First-principles data

Q: What does r2SCAN give for monoclinic Fe2Sr2NaN3 (space group C2/c, no. 15) ([100] axis strained uniaxially by -3%)?
A: The maximum spin magnetic moment on a single atom is 2.707 μ_B, the elastic strain energy is 2.620 meV atom⁻¹ and the axial stress under uniaxial loading (tensile positive) is -1.570 GPa.

Q: What does r2SCAN+rVV10 give for rhombohedral ZrHTeCl (space group R3m, no. 160)?
A: The calculated energy gap is 1.76 eV.

Q: What does PET-OMat-S (machine-learned potential) give for tetragonal NiPt2W (space group I4/mmm, no. 139)?
A: The lowest Γ-point phonon frequency excluding acoustic modes (imaginary reported as negative) is 107.6 cm^-1.

Q: What does r2SCAN+rVV10 give for Rb2BaZn2Se4 (space group C2/m)?
A: The atomic volume is 30.9 A^3/atom.

Task: estimate the r2SCAN result for monoclinic Sn3ZrO8 (space group P2, no. 3).
Answer: theoretical density 6.61 g/cm³, energy relative to competing phases 35 meV atom⁻¹ and E_coh per atom 5.49 eV per atom

Task: estimate the r2SCAN result for HfFe2Sn (space group Fm-3m).
Answer: atomic volume 14.6 A^3/atom

Q: What does r2SCAN give for rhombohedral Sc3AsTe2(01-12) (space group R-3m, no. 166)?
A: The molecular N2 adsorption energy (DFT, r2SCAN) is -0.79 eV.

Q: What does r2SCAN+rVV10 give for triclinic C10H8CoN2O6V2 (space group P-1, no. 2)?
A: The net magnetization is 0.00 μB per atom.

Task: estimate the r2SCAN+U result for monoclinic NiLuO3 (space group P2_1/c, no. 14).
Answer: ΔEf -2.48 eV per atom

Task: estimate the r2SCAN result for orthorhombic Au2Cu2Si (space group Fmm2, no. 42).
Answer: minimum Cu–Si interatomic distance 2.33 Å and minimum Au–Si interatomic distance 2.47 Å

Q: What does r2SCAN give for triclinic Mo6V2Nb (space group P-1, no. 2)?
A: The reflectance trough wavelength is 410 nm and the reflectivity at the dip wavelength is 55 %.

Q: What does r2SCAN+rVV10 give for the (21-31) surface of Rb6SBr4 (space group R-3c)?
A: The surface energy is 0.22 J/m².